With r²SCAN, we obtain for monoclinic Sc₂S₃ (space group C2/c) (temp. 300 K) a median free path (heat carriers) of 42 nm, a median speed (heat carriers) of 3.3 km/s and a median lifetime (heat carriers) of 11 ps.
With r²SCAN, we obtain for rhombohedral La₂CuRhO₆ (space group R3̄) (temp. 300 K) a median free path (heat carriers) of 7.6 nm, a median speed (heat carriers) of 2.6 km/s and a median lifetime (heat carriers) of 3.2 ps.
Calculations on MgAl2S4 (space group Fd-3m) (at 600 K) with r²SCAN yield a median free path (heat carriers) of 30 nm, a median speed (heat carriers) of 4.1 km/s and a median lifetime (heat carriers) of 5.7 ps.
With r²SCAN, we obtain for RhPTe (space group P213) (at 300 K) a median free path (heat carriers) of 160 nm, a median speed (heat carriers) of 3.1 km/s and a median lifetime (heat carriers) of 46 ps.
Calculations on hexagonal BaCa₂Y₆O₁₂ (space group P6̄) (temp. 300 K) with r²SCAN yield a median free path (heat carriers) of 14 nm, a median speed (heat carriers) of 2.9 km/s and a median lifetime (heat carriers) of 5.0 ps.
With r²SCAN, we obtain for Al2CO (space group R-3m) (at 600 K) a median free path (heat carriers) of 5.8 nm, a median speed (heat carriers) of 5.1 km/s and a median lifetime (heat carriers) of 1.1 ps.
With r2SCAN+rVV10, we obtain for orthorhombic Al₂Te₂Se (space group Imm2) (temp. 600 K) a median free path (heat carriers) of 24 nm, a median speed (heat carriers) of 1.8 km/s and a median lifetime (heat carriers) of 13 ps.
Calculations on orthorhombic TaRh₂ (space group Pnma) (temp. 600 K) with r²SCAN yield a median free path (heat carriers) of 4.4 nm, a median speed (heat carriers) of 1.9 km/s and a median lifetime (heat carriers) of 2.3 ps.
With r2SCAN+rVV10, we obtain for rhombohedral SnS₂ (space group R3̄m) (temp. 600 K) a median free path (heat carriers) of 21 nm, a median speed (heat carriers) of 3.1 km/s and a median lifetime (heat carriers) of 6.4 ps.
Calculations on trigonal Cu₂GaCrO₄ (space group P3̄m1) (temp. 300 K) with r2SCAN+U yield a median free path (heat carriers) of 170 nm, a median speed (heat carriers) of 3.6 km/s and a median lifetime (heat carriers) of 42 ps.
With r²SCAN, we obtain for X2-Er₂SiO₅ (space group C2/c) (temp. 300 K) a median free path (heat carriers) of 34 nm, a median speed (heat carriers) of 2.5 km/s and a median lifetime (heat carriers) of 13 ps.
With r²SCAN, we obtain for monoclinic Li₃Y(BO₃)₂ (space group P2₁/c) (temp. 300 K) a median free path (heat carriers) of 25 nm, a median speed (heat carriers) of 3.4 km/s and a median lifetime (heat carriers) of 6.4 ps.